Computed values

Crystal, Space group, Case, experiment, Method, Remark, Result
RbKTe, #129, -, -, PBEsol+D3, -, calculated electronic band gap 1.8 eV
CsZnF4, C2/c, -, -, r²SCAN shifted to the HSE06 gap, -, b-axis refractive index at 589 nm 2.20; RI at 589 nm (along c) 2.22; refractive index at 589 nm normal to the bc plane 4.99
ZrNbB4, P6/mmm, -, -, r2SCAN meta-GGA, -, median phonon energy weighted by contribution to the resistivity at 77 K 26 meV
BaSrAuGe2Si, Fmmm, -, -, r2SCAN meta-GGA, -, elastic tensor component C44 28.3 GPa; elastic tensor component C55 56.3 GPa; elastic tensor component C66 35.8 GPa
Ca5Si2N6, C2/m, "Si on N's site, site 4i at 0.39 0 0.58, in the growth that favours it most", -, r²SCAN with HSE06 band edges, -, E_form (EF at midgap) 2.38 eV
M-type hexaferrite BaFe12O19, -, -, -, BLYP, -, ΔHf -1.5 eV per atom
Li2UPuN4, #119, -, -, r2SCAN meta-GGA, -, electron density-of-states effective mass 7.9 mₑ; effective density of states in the conduction band at 300 K 5.5e+20 cm⁻³; gap to the next-higher conduction band in the same spin channel 0.00 eV; E_CBM(opposite spin) − E_CBM 0.32 eV; hole effective mass 2.0 mₑ; density of states effective mass of holes 2.6 mₑ
Ba4RhO6 (10-11) surface, #167, "outermost layer a half layer of Ba, subsurface 2 O and, on the other side, outermost layer a half layer of Ba, subsurface O", -, r2SCAN meta-GGA, "The ionisation energy lies outside the usual range, so it may be wrong", γ_avg 0.95 J m⁻²; average isotropic surface stress (positive = tensile) 0.1 N/m
SiGe, -, "Ta migration by the interstitial mechanism, ordered zinc-blende, charge 0, unpaired electrons: 1", -, HSE06 hybrid DFT, "If the spin changes on the way, to 3 unpaired electrons, the barrier in r2SCAN could be as low as 2.05 eV; If the spin changes on the way, to 3 unpaired electrons, the barrier in HSE06 could be as low as 2.01 eV", activation energy for 3D migration 2.26 eV
Co2Ag3Al3, #123, at 10 GPa, -, vdW-DF-cx, -, total magnetic moment per atom 0.1 μB/atom
La6Mg23C, Fm-3m, -, -, r2SCAN meta-GGA, -, reflectance trough wavelength 430 nm; minimum reflectance of the dip 63 %
MgCN2, Pnma, -, -, r2SCAN meta-GGA, -, elastic shear modulus 54.6 GPa; Young's modulus 136 GPa; Poisson's ratio 0.25; crystal density 2.53 g/cc; incompressibility K 89.4 GPa; universal anisotropic index 0.30
Ga4N3P, #8, -, -, SCAN+rVV10, -, volume per atom 13 Å³/atom
BaZnSi3O8, #2, -, -, r2SCAN meta-GGA, -, electron effective mass at 13° from [10−1] 0.47 mₑ; electron effective mass at 19° from [101] 0.49 mₑ; effective mass of electrons (22° from the normal to the a–c plane) 0.50 mₑ
olivine-type LiScGeO4, -, -, -, r2SCAN meta-GGA, -, ratio of bulk modulus to shear modulus 1.66; speed of sound (longitudinal) 6.89 km/s; transverse sound velocity 3.98 km/s; mean sound speed 4.42 km/s; Debye temperature θD 586 K; minimum lattice contribution to the thermal conductivity 1.6 W m⁻¹ K⁻¹
BaCoRhO6, #1, -, -, r²SCAN+U and HSE06, -, "ωLO,max 681 1/cm"
hcp Zn, P63/mmc, -, "density = 7.1 g/cm³ (hexagonal), cohesive energy = 1.35 eV per atom (hcp, 0 K)", r²SCAN+rVV10, -, crystal density 7.71 g/cc; cohesive energy Ec 1.68 eV per atom; density of states at the Fermi level 0.177 per eV per atom
Hf2Co7, #69, -, -, r2SCAN meta-GGA, -, total magnetic moment per atom 1.1 μB/atom
LiW2O6, #136, -, -, r2SCAN meta-GGA, -, volume per atom 11 Å³/atom
La2Ir3AuSb4, P-4m2, -, -, r2SCAN meta-GGA, -, electronic DOS at the Fermi energy 0.42 per eV per atom
BaRhGa, #129, -, -, HSE06 hybrid DFT, -, lowest Γ-point phonon frequency excluding acoustic modes (imaginary reported as negative) 59.43 1/cm
Li2CuCoF6, #14, -, -, r²SCAN+U, -, Bader volume averaged over Li sites 3.1 Å^3; Bader volume averaged over Cu sites 9.2 Å^3; Bader volume averaged over Co sites 9.1 Å^3; Bader volume averaged over F sites 13.0 Å^3
Hf4In2BN, #164, -, -, r2SCAN meta-GGA, "metallic, and in good metals electrons carry most of the heat", ratio of bulk modulus to shear modulus 1.48; speed of sound (longitudinal) 4.67 km/s; transverse sound velocity 2.78 km/s; mean sound speed 3.08 km/s; Debye temperature θD 351 K; minimum lattice contribution to the thermal conductivity 0.83 W m⁻¹ K⁻¹
chalcopyrite MgSiP2, #122, -, -, r2SCAN meta-GGA, -, root-mean-square displacement of magnesium along the c axis at 298 K 0.119 Å; rms displacement of Mg perpendicular to c at 298 K 0.099 Å; root-mean-square displacement of silicon along the c axis at 298 K 0.082 Å; rms displacement of Si perpendicular to c at 298 K 0.082 Å; root-mean-square displacement of phosphorus along the c axis at 298 K 0.094 Å; rms displacement of P perpendicular to c at 298 K 0.085 Å
La4RhPd3, #25, -, -, r2SCAN meta-GGA, -, ΔHf -0.8 eV per atom
Fr2YbAgCl6, #225, -, -, r²SCAN+rVV10, -, ΔHf -2.1 eV per atom
Zr2RhZn, Amm2, -, -, r2SCAN meta-GGA, -, plasma frequency ωp 2.65 eV; rms electron group velocity at EF 2.69 ×10⁵ m/s; bulk resistivity × electron mean free path 20.8 ×10⁻¹⁶ Ω m²; smallest principal plasma frequency 1.52 eV; maximum plasma energy ħω_p 3.55 eV; resistivity scaling figure of merit ρλ for the best axis 12.7 ×10⁻¹⁶ Ω m²
LaZn10Al2, #69, -, -, r2SCAN meta-GGA, "metallic, and in good metals electrons carry most of the heat", ratio of bulk modulus to shear modulus 1.63; speed of sound (longitudinal) 4.84 km/s; transverse sound velocity 2.81 km/s; mean sound speed 3.12 km/s; Debye temperature θD 368 K; minimum lattice contribution to the thermal conductivity 0.91 W m⁻¹ K⁻¹
"P42/mnm TiO2(100) on C2/c ZnSiO3(110), fit 2", -, -, -, r²SCAN+rVV10, -, ideal work of separation (W_sep) 1.14 J m⁻²; minimum distance across the interface d_min 1.82 Å; interfacial dipole shift -0.152 eV
InAlF4, C2/c, -, -, r2SCAN meta-GGA, -, elastic shear modulus 21.0 GPa; Young's modulus 54.6 GPa; Poisson's ratio 0.30; crystal density 4.50 g/cc; incompressibility K 46.1 GPa; universal anisotropic index 8.9
Y2GeTaN5, #36, -, -, r²SCAN + spin-orbit coupling, "The undoped crystal's own electrons and holes change the coefficient by 10 μV/K or more up to 10¹⁸ per cm³ at 600 K and up to 10¹⁹ at 900 K, and the second set's often at heavier doping and lower temperature too. Those values, of which some even have their sign reversed, hang on the gap, and on giving electrons and holes the same relaxation time. r2SCAN usually makes a gap too narrow. HSE06 gives these bands a gap of 1.14 eV", intrinsic Seebeck coefficient along the a axis at 300 K -722 uV/K; intrinsic Seebeck coefficient along the a axis at 600 K -425 uV/K; intrinsic Seebeck coefficient along the a axis at 900 K -329 uV/K
MgV5O10, #1, -, -, r²SCAN+U and HSE06, signs depend on the cell's orientation, piezoelectric stress coefficient e31 -0.31 C/m²; piezoelectric stress coefficient e32 -0.44 C/m²; piezoelectric stress coefficient e33 -0.57 C/m²; piezoelectric stress coefficient e34 -0.08 C/m²; piezoelectric stress coefficient e35 0.22 C/m²; piezoelectric stress coefficient e36 0.27 C/m²